## intermetallic ScTaCo₄ (F4̄3m)
r²SCAN results
Sc magnetic moment: -0.26 μ_B
Ta magnetic moment: -0.38 μ_B
Co magnetic moment: 1.39 μ_B

## intermetallic TaMoRuRh₅ (Pmm2)
r²SCAN results
DOS within ~0.2 eV of E_F: 0.512 states/eV per atom

## SrPbS₂O₈ (P3̄m1), on the lattice of SrCaS2O8
r²SCAN results
remark: without LO-TO splitting
maximum zone-center phonon frequency (no LO-TO splitting): 1214 cm^-1

## C₇H₄Cl₄FGaO (P2₁/m)
r²SCAN+rVV10 shifted to the HSE06 gap results
long-wavelength refractive index: 1.75
ε_inf: 3.07
index of refraction at 589 nm: 1.81
optical birefringence (λ → ∞): 0.317
birefringence at 589 nm: 0.403
constringence: 16

## In4AlGaP2As4 (Cm), +1.5% biaxial strain in the (001) plane
PBE0 results
remark: doubtful: the k-mesh, or the interpolation on it, may be too coarse
calculated minimum direct band gap: 1.301 eV

## C₅H₄F₂OS₂ (C2/c), +1.5% biaxial strain in the (100) plane
RS-DDH results
calculated energy band gap: 6.41 eV

## ordered Cs₀.₅Rb₁.₅TlAgTe₂ (Pm)
PBEsol results
calculated energy band gap: 1.23 eV

## CsBaFe₂Cl₈ (cesium barium iron chloride) (C2/m)
HSE06 results
calculated spin-resolved band gap (one channel): 5.89 eV

## intermetallic CuGaAl₂ (P4/mmm)
r²SCAN results
cell volume per atom: 14.9 Å3/atom

## ZrN (P63/mmc)
RPA@r²SCAN results
formation enthalpy: -1.72 eV atom⁻¹
experiment: ZrN (Fm-3m): formation enthalpy -87 kcal/mol (298 K)

## Na₃RhF₇ (sodium rhodium fluoride) (Cm)
r²SCAN results
volume magnetization μ_0M: 0.079 T

## Th₂RhB₁₀ (thorium rhodium boride) (Pbam)
r²SCAN results
DOS at E_F: 0.18 per eV per atom

## Li₃CoMnO₅ (lithium cobalt manganese oxide) (C2/m)
r²SCAN+U results
shortest Mn–O bond length: 1.89 angstrom
shortest Co–O bond length: 1.90 angstrom
shortest Li–O bond length: 1.98 angstrom

## Si₂C₃ (C2/m), +2% uniaxial strain along [100], other dimensions held
GLLB-SC results
electron band mass: 0.60 m_e

## Eu(HF)(BF₄)₂F (P2₁/m)
r²SCAN results
effective hole mass parallel to b: 9.1 m_e

## LiFeHfTiO₆ (R3)
r²SCAN+rVV10 results
calculated energy band gap: 1.93 eV

## Ti₆GaSi (titanium gallium silicide) (P6̄m2), Ge dopant on a Si site, 1 in 6
r²SCAN results
ΔE_sub: 0.15 eV

## intermetallic Ba₃Au₂Zn (P4/mmm)
r²SCAN results
EFG tensor eigenvalue V_zz for Zn: 1.29 ×10²¹ V/m²
EFG asymmetry parameter η at the Zn site: 0.00
modulus of the zinc nuclear quadrupole coupling e²Qq/h: 3.79 MHz
frequency of the uppermost Zn NQR line: 1.14 MHz

## Bi₂ZnO₂F₄ (P2₁/c)
HSE06 results
formation enthalpy: -2.01 eV atom⁻¹

## KCrH₂F₆ (C2/c)
r²SCAN+U shifted to the HSE06 gap results
E_onset (direct absorption, α = 1/μm): 5.69 eV
calculated excess of the optical onset over the energy gap: 0.31 eV
E_onset (direct absorption, α = 10/μm): 8.26 eV
α_dir(589 nm): 0.00 per μm
ideal solar cell efficiency η (thickness L = 0.5 μm, direct absorption): 0.0 %

## Ti₁₀FeAs₅ (titanium iron arsenide) (I422)
r²SCAN results
average atomic basin volume of titanium from Bader analysis: 11.6 Å3
average atomic basin volume of iron from Bader analysis: 17.6 Å3
average atomic basin volume of arsenic from Bader analysis: 22.6 Å3

## intermetallic TiNiPdSn (F4̄3m)
r²SCAN results
formation enthalpy: -0.47 eV atom⁻¹

## HfZr3Pt4Ga2Bi2 (C2)
HSE06 results
calculated energy band gap: 1.24 eV

## intermetallic Cs₄ZnBi₂ (C222₁)
r²SCAN + SOC results
SOC-induced valence-band spin splitting: 150 meV
spin splitting of the conduction band: 0.00 meV

## Cu₃POSe₃ (Cm), hole transport
r²SCAN + SOC results
remark: The undoped crystal's own electrons and holes change the coefficient by 10 μV/K or more up to 10¹⁸ per cm³ at 600 K and up to 10¹⁹ at 900 K, and the second set's often at heavier doping and lower temperature too. Those values, of which some even have their sign reversed, hang on the gap, and on giving electrons and holes the same relaxation time. r2SCAN usually makes a gap too narrow. HSE06 gives these bands a gap of 1.28 eV
largest ratio of power factor to scattering time at 600 K with a thermopower of at least 100 μV/K in magnitude: 12 ×10¹⁰ W/(m K² s)

## Zn₂MgSi₂O₇ (P4̄2₁m)
PBEsol results
frequency of the lowest Γ-point optical mode (negative values denote imaginary frequencies): -183.4 cm^-1
average high-frequency dielectric constant: 3.333
long-wavelength index of refraction (isotropic average): 1.826
signed birefringence (n_ε − n_ω): -0.009

## BiSb₅Se₉ (Cm)
PET-OMat-S+D3(BJ) (machine-learned potential) results
cell volume per atom: 26.8 Å3/atom

## Ti₃Mn₃AlSi₂ (titanium manganese aluminum silicide) (P6̄2m)
r²SCAN results
formation enthalpy: -0.54 eV atom⁻¹

## BiCuO2 (P21/m)
r²SCAN with the gap of HSE06, with independent particles results
highest principal refractive index n_max (633 nm): 2.74

## Zn₂Al₃CrO₈ (zinc aluminum chromium oxide) (R3̄m)
r²SCAN+U results
magnetic moment per atom: 0.00 μ_B/atom

## YRh2PtB (P4/mmm)
HSE06 results
frequency of the lowest Γ-point optical mode (negative values denote imaginary frequencies): 92.79 cm^-1

## Pr₂O₂Se (praseodymium oxyselenide) (P3̄m1)
r²SCAN results
remark: without LO-TO splitting
maximum zone-center phonon frequency (no LO-TO splitting): 416 cm^-1